Computed values

Compound  Symmetry  Case  Functional  Result  lab value
Ta3WC3 (tantalum tungsten carbide)  #160  partner: Cu(111), face: (0 0 1)  r2SCAN meta-GGA  work of adhesion to Cu(111) by r2SCAN 3.95 J/m²  -
intermetallic Ir7Zn  #225  -  r2SCAN meta-GGA  electrons per atom (filled shells, Ir 5d) 7.9; band centre from the Fermi level (filled shells, Ir 5d) -3.57 eV; electrons per atom (filled shells, Zn 3d) 10; band centre from the Fermi level (filled shells, Zn 3d) -7.17 eV  -
Ag2MnGeSe4  #31  -  r2SCAN+rVV10 and PBEsol+U  static permittivity 11.5  -
Ag2CdGaF8 (silver cadmium gallium fluoride)  #10  -  r2SCAN meta-GGA  net moment 0.08 μB/atom  -
MgZnTe2 (magnesium zinc telluride)  #122  N dopant on a Te site  r2SCAN+rVV10 with HSE06 band edges  transition level above valence band (0/-1) 0.11 eV; transition level below conduction band (0/-1) 2.68 eV  -
2H-CuAlO2  #194  Si dopant on an Al site, in the growth that favours it most  r2SCAN with HSE06 band edges  formation energy with Fermi level in mid gap 2.03 eV  -
Y2Mo3Si4 (yttrium molybdenum silicide)  #14  -  r2SCAN meta-GGA  density 6.36 g/cm³; energy above competing phases 7 meV/atom; cohesive energy 5.55 eV/atom; states at Fermi level 0.32 per eV per atom  -
chalcopyrite ZnSnAs2  -  on the r2SCAN+rVV10 structure  r2SCANh  calculated least direct gap 0.84 eV  band gap = 0.73 eV
CdSiN2  #33  (010) slab, 16.7 Å film  DFT-LDA  surface electron affinity 4.39 eV  -
Sr8AgSn2  C2/m  -  r2SCAN meta-GGA  net spin moment (with spin-orbit coupling) 1.36 μB per formula unit  -
Mg3Mo2O8(SeO3)  #2  -  r2SCAN meta-GGA  elastic constant (C11) 194 GPa; elastic constant (C12) 52.4 GPa; elastic constant (C13) 71.9 GPa; elastic constant (C22) 188 GPa; elastic constant (C23) 70.0 GPa; elastic constant (C33) 185 GPa  -
C6H8Cl2N2Pt  #13  -  r2SCAN+rVV10  calculated least direct gap 1.79 eV; calculated band gap with spin-orbit coupling 1.69 eV  -
Rb2NaReO4 (rubidium sodium rhenium oxide)  #82  -  r2SCAN meta-GGA  energy of formation -1.80 eV/atom  -
intermetallic CoPt8  #139  +1.5% biaxial strain in the (001) plane, other dimensions held  PBEsol+DMFT  largest lasting moment of a d shell in the paramagnet 1.847 μB; largest instantaneous moment of a d shell 2.029 μB  -
Sb16Se3  #166  -  r2SCAN+rVV10  plasma frequency 1.62 eV; rms Fermi velocity 5.39 ×10⁵ m/s; resistivity times mean free path 110 ×10⁻¹⁶ Ω m²; lowest plasma frequency 1.30 eV; highest plasma frequency 1.76 eV; resistivity times mean free path along best axis 93.1 ×10⁻¹⁶ Ω m²  -
Sr3As2 (strontium arsenide)  #63  -  r2SCAN meta-GGA  volume 34.1 Å³/atom  -